DFT results

Crystal, Symmetry, Functional, σ_abs/V for a small spherical nanoparticle in water at λ = 400–700 nm [μm²/μm³], σ_abs/V for a small spherical nanoparticle in water at λ = 700–1350 nm [μm²/μm³]
HfNiIrIn, F-43m, r²SCAN, 12, 7.4
YAuBi2, P4/nmm, r2SCAN+rVV10, 13, 3.6
HoCuAl, P-62m, r²SCAN, 16, 5.6
Ba2Ca2BiSbN, I4mm, r2SCAN+rVV10, 7.7, 13
Ti6Ir2In, C2/m, r²SCAN, 12, 3.8
TaNbRhIr, I-4m2, r²SCAN, 8.8, 6.5
HfPtCuGa, F-43m, r²SCAN, 14, 2.2
Mg6AuGa2, Immm, r²SCAN, 19, 3.4